1. rhombohedral Pd2CuSn4 (#166), spin-orbit: if heavy: the bands' velocities (r2SCAN, with PBEsol's spin-orbit correction) plasma frequency ωp (r²SCAN, with any spin-orbit correction) 6.10 eV
2. Ta2Se (P4/nmm): the bands' velocities (r2SCAN, with PBEsol's spin-orbit correction) plasma frequency ωp (r²SCAN, with any spin-orbit correction) 2.14 eV